Simulation summary

PtCoO2 (space group R-3m) | GGA-PBEsol (remark: doubtful: the average over energy may be far from the value at the Fermi level itself, and can even change the other way) | D(E) averaged from about 0.2 eV below to about 0.2 eV above EF: 0.170 states/eV per atom
Mn2AlGe (space group I4mm) | OFR2 | D(E) averaged from about 0.2 eV below to about 0.2 eV above EF: 0.628 states/eV per atom | Fermi-surface average of vF: 1.993 10⁵ m/s
Ti5VCo4 (space group P4/mmm) | r²SCAN | net magnetization: 0.14 Bohr magnetons per atom
ZrTi3Ta4Si4 (space group Amm2) | PET-OMAD-S (machine-learned potential) | formation energy from the elements: -0.61 eV/atom
ZnNb2B6 (space group P6/mmm) | BEEF-vdW | lowest ω_opt(Γ) (< 0 if imaginary): 128.7 cm⁻¹
TbCoO3 (space group Pnma), at 300 K | r²SCAN+U | intragrain lattice thermal conductivity along a for a grain size of 100 nm: 5.9 W m⁻¹ K⁻¹ | lattice thermal conductivity κL of an individual 100 nm crystallite along the b axis: 5.9 W m⁻¹ K⁻¹ | intragranular κ_lat along the c axis (grain size 100 nm): 5.5 W m⁻¹ K⁻¹
RuTeS (space group Pca2_1) | r²SCAN+rVV10 | mean atomic volume: 18.4 Å³ per atom
Sc4Zr2Ti3Al19 (space group P4/mmm) | BEEF-vdW | formation energy from the elements: -0.43 eV/atom
TmMn2 (space group P6_3/mmc) | r²SCAN | Tm-5d N(EF) per eV per Tm atom: 0.70 | Mn-3d N(EF) per eV per Mn atom: 0.52
Fm-3m LaMg3(100) on Cmcm Ta3N5(110) | r²SCAN+rVV10 | shortest nearest-neighbor distance across the interface: 2.13 Å | interface dipole potential step ΔV: -1.07 eV
half-Heusler ScPtSb (space group F-43m) | HSE | calculated smallest valence-to-conduction band separation at the same k-point: 1.31 eV | bandgap calculated with spin–orbit coupling (SOC): 0.78 eV | calculated SOC-corrected minimum direct gap: 1.12 eV
C15 Laves phase BaPt2 | r²SCAN | modulus of rigidity (G): 41.0 GPa | Young modulus: 110 GPa | negative ratio of transverse to axial strain: 0.34 | calculated density: 13.7 g/cm³ | bulk modulus: 116 GPa | universal anisotropy index A^U: 0.07
RhGeSe4 (space group C2/m) | r²SCAN+rVV10 | optical absorption per unit volume of a small spherical particle in water between 400 and 700 nm: 12 μm²/μm³ | optical absorption per unit volume of a small spherical particle in water between 700 and 1350 nm: 5.0 μm²/μm³
Ir(111)/Ta-ended ε-TaN-type TaN(0001) | r²SCAN+rVV10 (remark: this method failed its lab check) | work of separation: 6.74 J/m2 | work of adhesion Wad (at most 2γ_metal): 5.81 J/m2 | contact angle (CA): 0 deg
Pd4Te3Br4 (space group P-1) | r²SCAN+rVV10 | 45 component of the elastic stiffness tensor in Voigt notation: -0.1 GPa | 46 component of the elastic stiffness tensor in Voigt notation: -1.1 GPa | 56 component of the elastic stiffness tensor in Voigt notation: -2.5 GPa
KYS2 (space group R-3m), -1% biaxial strain in the (11-20) plane | HSE | lowest ω_opt(Γ) (< 0 if imaginary): 106.3 cm⁻¹
Ho4GaSbS9 (space group Aea2) | r²SCAN | shortest Ga–S bond length: 2.27 Å | shortest Sb–S bond length: 2.45 Å | shortest Ho–S bond length: 2.67 Å
Ga6NP5 (space group P3m1), (0001) plane strained biaxially by +1% | sX-LDA (remark: doubtful: the gap is so narrow that the bands may be crossed or inverted) | calculated VBM–CBM gap: 0.11 eV
rhombohedral LaCuO3, at T = 300 K | r²SCAN | frequency below which phonons contribute 50% of κL: 113 cm⁻¹ | frequency below which phonons contribute 90% of κL: 476 cm⁻¹
Sr2Ca2As2O (space group I4/mmm), electrons | HSE06 with spin–orbit coupling | maximum PF/τ at room temperature: 2.8 ×10¹⁰ W/(m K² s) | maximum PF/τ at 600 K: 7.3 ×10¹⁰ W/(m K² s) | maximum PF/τ at 900 K: 13 ×10¹⁰ W/(m K² s)
Zr2Co3Ir (space group R-3m), (10-11) surface, a half layer of Co termination above Zr | r²SCAN | local magnetic moment of the topmost Co atoms: 1.90 μ_B
PtSi3P2 (space group P1), electrons | r²SCAN with spin–orbit coupling (remark: The undoped crystal's own electrons and holes change the coefficient by 10 μV/K or more up to 10¹⁸ per cm³ at 900 K, and the second set's often at heavier doping and lower temperature too. Those values hang on the gap, and on giving electrons and holes the same relaxation time. r2SCAN usually makes a gap too narrow. HSE06 gives these bands a gap of 1.00 eV) | Seebeck coefficient S at T = 600 K and doping concentration 1e+18 cm⁻³: -472 μV/K | Seebeck coefficient S at T = 600 K and doping concentration 1e+19 cm⁻³: -282 μV/K | Seebeck coefficient S at T = 600 K and doping concentration 1e+20 cm⁻³: -137 μV/K | Seebeck coefficient S at T = 600 K and doping concentration 1e+21 cm⁻³: -80 μV/K
C16H6Cu2N16 (space group P2_1/c) | r²SCAN+rVV10 | mean atoms-in-molecules (AIM) basin volume for Cu: 10.0 Å^3 | mean atoms-in-molecules (AIM) basin volume for C: 8.1 Å^3 | mean atoms-in-molecules (AIM) basin volume for N: 17.4 Å^3 | mean atoms-in-molecules (AIM) basin volume for H: 5.3 Å^3
In2TeSe (space group P-6m2), Te vacancy, in the growth that favours it most | r²SCAN+rVV10 with HSE06 band edges | formation energy (EF = Eg/2): 0.85 eV